- BiPt5Y2 (P-3m1, No. 164): r²SCAN total magnetization 0.00 μB per formula unit